| crystal | symmetry | case | theory | remark | result |
|---|---|---|---|---|---|
| Ba₆SeS₅ | C2/m | - | r²SCAN+rVV10 | - | electron effective mass m* 0.44 mₑ |
| RbAs₂Cl₈ | C2/m | - | r²SCAN+rVV10 | - | spacing between the uppermost valence band and the next one of like spin 0.44 eV |
| V₂O₅ | C2/m | - | DD-RSH-CAM | - | calculated energy by which the lowest direct gap exceeds the band gap with the DD-RSH-CAM functional 0.40 eV |
| Pd7Hg | Fm-3m | - | HISS+SOC | - | mean density of states in a window of roughly ±0.2 eV centred on E_F 1.053 states/eV per atom |
| Ba₂ZnMoO₆ | Fm-3m | O vacancy | r²SCAN with HSE06 band edges | further charges may be stable | zero-phonon transition energy for hole capture by the q = +1 defect 2.77 eV; reorganisation energy λ for hole capture by a centre of charge +1 0.85 eV; average vibrational quantum for hole capture by a center of charge +1 69 meV; lower bound to the Huang-Rhys S factor for hole capture at a centre in charge state +1 12.4; classical activation barrier to radiationless hole capture at a centre of charge +1 1.08 eV; emission peak energy for radiative hole capture in charge state +1 1.92 eV |
| LiCdWF₈ | I-4 | - | r²SCAN+U | - | net spin moment 0.09 μ_B/atom |
| CdGa₂Cl₈ | Pc | - | HSE06 hybrid DFT | - | calculated bandgap energy 5.16 eV |
| Sr₂CaPbTe₄ | P2/m | - | DFT (PBEsol) | - | lowest zone-centre optic mode frequency (negative when imaginary) 39.40 cm-1; direction-averaged optical dielectric constant 8.154; polarization-averaged long-wavelength refractive index 2.856 |
| ZnHfN₂ | P3m1 | - | HSE06 hybrid DFT | - | average volume per atom 12.1 Å³ per atom |
| ScPd₇Ge₂ | I4/mmm | - | r2SCAN meta-GGA | - | partial DOS of Sc 3d states at E_F per eV and Sc atom 0.31; partial DOS of Pd 4d states at E_F per eV and Pd atom 0.15; partial DOS of Ge 4s states at E_F per eV and Ge atom 0.077; partial DOS of Ge 4p states at E_F per eV and Ge atom 0.37 |
| Zr3Au2Al | Fd-3m | - | r2SCAN meta-GGA | - | calculated band gap including spin-orbit coupling 0.00 eV |
| HgMg4S2Te3 | R3m | - | DFT (PBEsol) | - | calculated bandgap energy 0.37 eV |
| V4O5F7 | P1 | - | r²SCAN+U | - | shear modulus of elasticity 47.3 GPa; E-modulus 96.0 GPa; Poisson's ratio 0.02; ρ_calc 3.48 g/cm³; bulk modulus 26.2 GPa; A_U 2.4 |
| Ga2GeSe | I-42d | N on Se's site, in the growth that favours it most | r²SCAN with HSE06 band edges | - | defect formation energy E^f for a mid-gap Fermi level 1.63 eV |
| anatase TiO₂ | - | Br dopant on an O site | HSE06 hybrid DFT | further charges may be stable | (+/0) CTL below the CBM 0.00 eV |
| Nb₂PtS₅ | C2/m | - | r2SCAN meta-GGA | - | average Bader volume of Pt 19.1 Å3; average Bader volume of Nb 12.4 Å3; average Bader volume of S 21.8 Å3 |
| Zn₂InSb₂ | I4/mmm | - | r²SCAN+rVV10 | - | partial DOS of Zn 3d states at E_F per eV and Zn atom 0.013; partial DOS of In 5s states at E_F per eV and In atom 0.11; partial DOS of In 5p states at E_F per eV and In atom 0.23; partial DOS of Sb 5s states at E_F per eV and Sb atom 0.014; partial DOS of Sb 5p states at E_F per eV and Sb atom 0.48 |
| V₆NiBi₂ | P-62m | - | DFT-LDA | - | E_f 0.25 eV atom⁻¹ |
| YGe2 | Cmcm | elements: metals | r2SCAN meta-GGA | - | E_form of the lowest-energy stoichiometric antisite pair 2.20 eV |
| amorphous Sb34Ge15Se51 | - | - | r²SCAN+rVV10 | a learned potential made the glass | density d 5.11 g/cm³ |
| CaCF | C2/m | - | r2SCAN meta-GGA | - | electron DOS effective mass 0.76 mₑ; effective density of states in the conduction band at 300 K 1.7e+19 cm^-3; energy offset of the second conduction band from the first 1.76 eV; hole effective mass 2.8 mₑ; DOS effective mass m*_DOS (holes) 6.5 mₑ; valence band effective density of states N_v at 300 K 4.1e+20 cm^-3 |
| CaEr₂S₄ | Pnma | - | r2SCAN meta-GGA | 4f levels left out | rate of change of the band gap with pressure -47.8 meV/GPa; calculated band gap volume deformation potential 3.34 eV; calculated a_V (lowest direct gap) 3.34 eV; bulk modulus 69.7 GPa |
| Y₇Mg | Fm-3m | - | r2SCAN meta-GGA | - | reflectance at 450 nm 51 %; reflectance at 550 nm 56 %; reflectance at 633 nm 63 %; reflectance at 650 nm 64 % |
| YTiNi | P4/nmm | - | r2SCAN meta-GGA | metallic, and in good metals electrons carry most of the heat | κ_e (Wiedemann–Franz, 300 K) 15 W m-1 K-1; K/μ 2.71; speed of longitudinal sound waves 5.00 km s⁻¹; transverse acoustic velocity 2.49 km s⁻¹; Debye velocity 2.79 km s⁻¹; θ_D 310 K; minimum phonon thermal conductivity 0.77 W m-1 K-1 |